First-principles data

WS₂ (0001)/NaBr (100) interface; r2SCAN+rVV10 with HSE06 band edges; hole barrier from the film into the substrate: 1.38 eV; electron barrier from the substrate into the film: -2.45 eV
ZnO₂H₂ (001)/AlN (10-10) interface; r2SCAN+rVV10 with HSE06 band edges; hole barrier from the film into the substrate: -0.36 eV; electron barrier from the substrate into the film: -1.08 eV
ScPtSb (100)/tetragonal BaTiO₃ (100) interface; r2SCAN+rVV10 with HSE06 band edges; hole barrier from the film into the substrate: 3.51 eV; electron barrier from the substrate into the film: 1.00 eV
K₂Se (111)/BeO (0001)A interface; r2SCAN+rVV10 with HSE06 band edges; hole barrier from the film into the substrate: 2.53 eV; electron barrier from the substrate into the film: -4.10 eV
hexagonal BN (0001)/CsS (011) interface; r2SCAN+rVV10 with HSE06 band edges; hole barrier from the film into the substrate: -3.23 eV; electron barrier from the substrate into the film: -0.413 eV
SnSe (100) [Pnma]/Cs₂P₃ (111) interface, coincidence cell 2; r2SCAN+rVV10 with HSE06 band edges; hole barrier from the film into the substrate: -0.856 eV; electron barrier from the substrate into the film: -1.26 eV
Fm-3m CaS(100) on Im-3 IrP3(100); r2SCAN+rVV10 with HSE06 band edges; hole barrier from the film into the substrate: -2.52 eV; electron barrier from the substrate into the film: 0.183 eV
CuCl (110)/AlP (110) interface; r2SCAN+rVV10 (remark: this method missed its lab check); hole barrier from the film into the substrate: 0.76 eV; electron barrier from the substrate into the film: -0.23 eV
YPtSb (110)/LuNbO₄ (110) interface; r2SCAN+rVV10 with HSE06 band edges; hole barrier from the film into the substrate: 4.32 eV; electron barrier from the substrate into the film: -0.25 eV
Cu₂ZnSiS₄ (010)/hexagonal MoTe₂ (0001) interface; r2SCAN+rVV10 with HSE06 band edges; hole barrier from the film into the substrate: -0.121 eV; electron barrier from the substrate into the film: 1.37 eV
CaNb₂O₄ (100)/tetragonal BaTiO₃ (100) interface; r2SCAN+rVV10 with HSE06 band edges; hole barrier from the film into the substrate: 2.78 eV; electron barrier from the substrate into the film: 1.59 eV
AlGaAs₂ (100) [zincblende (110)]/BeTe (110) interface; r2SCAN+rVV10 with dielectric-dependent hybrid r2SCAN band edges (remark: not checked against measurements); hole barrier from the film into the substrate: 0.14 eV; electron barrier from the substrate into the film: -0.72 eV
SrO (100)/SrMg₂N₂ (10-11) interface; r2SCAN+rVV10 with HSE06 band edges; hole barrier from the film into the substrate: -1.81 eV; electron barrier from the substrate into the film: 0.0173 eV
SrZn₂P₂ (0001)/CaMg₂Sb₂ (0001) interface; r2SCAN+rVV10 with HSE06 band edges; hole barrier from the film into the substrate: -0.44 eV; electron barrier from the substrate into the film: -0.17 eV
InI (111)/HfSiO₄ (101) interface; r2SCAN+rVV10 with HSE06 band edges; hole barrier from the film into the substrate: 3.28 eV; electron barrier from the substrate into the film: -2.59 eV
Pa-3 ZnSe2(100) on P42/mnm NiF2(110); r2SCAN+rVV10 with HSE06 band edges; hole barrier from the film into the substrate: 2.83 eV; electron barrier from the substrate into the film: -1.51 eV